Computed values

r2SCAN+U predicts that NiMo2O6 (space group P21/c) has a unit cell volume of 390.2 Å³ and a number of formula units Z of 4.
r2SCAN+rVV10 gives Br3 Cl1 Pd1 Rb2 (space group Amm2) a unit cell volume of 484.7 Å³ and a number of atoms in the cell of 14.
optB88-vdW predicts that C3 N6 Y2 (space group C2/m) has a unit cell volume of 280.7 Å³ and a number of formula units Z of 2.
LDA predicts that Al3GaS6 (space group R3) has a unit cell volume (hexagonal axes) of 509.4 Å³ and a number of atoms in the cell of 30.
r²SCAN predicts that Hg1 Pb1 Sr1 (space group P6₃/mmc) has a unit cell volume (6 atoms) of 192.5 Å³.
r²SCAN predicts that ZnInGaS4 (space group I-4) has a unit cell volume (Z = 2) of 319.1 Å³.
r²SCAN gives Ni3Ga4Al3 (space group Im-3m) a unit cell volume of 574.4 Å³, a number of formula units Z of 4 and a volume per atom of 14.36 Å³.
r²SCAN predicts that As2 Ga1 In2 Sb1 (space group I4̄m2) has a unit cell volume (12 atoms) of 343.4 Å³.
vdW-DF-cx gives As1 Se1 Ta1 (space group Immm) a unit cell volume (Z = 4) of 227.6 Å³ and a volume per atom of 18.97 Å³.
PET-MAD-S 1.6 (machine-learned potential) predicts that Cd3 Mg1 Se1 Te3 (space group Pmm2) has a unit cell volume of 263.8 Å³ and a number of formula units Z of 1.
PBEsol predicts that Ca1 Ga3 Zn2 (space group P6/mmm) has a unit cell volume of 110.4 Å³ and a number of atoms in the cell of 6.
PBEsol+SOC gives PbGeSeTe (space group R3m) a unit cell volume (hexagonal axes, 12 atoms) of 327.3 Å³.
HSE06 gives Cu1 Hg2 In1 S4 (space group I4̄2m) a unit cell volume of 378.6 Å³, a number of atoms in the cell of 16 and a volume per atom of 23.66 Å³.
LDA predicts that Ge1 La1 P1 Ru2 (space group I4mm) has a unit cell volume (10 atoms) of 170.6 Å³ and a volume per atom of 17.06 Å³.
r²SCAN predicts that W5ReSi12 (space group Cmmm) has a unit cell volume (36 atoms) of 480.2 Å³.
r²SCAN gives Al1 Mn3 Ni4 (space group R3̄m) a unit cell volume (hexagonal axes) of 293.5 Å³, a number of formula units Z of 3 and a volume per atom of 12.23 Å³.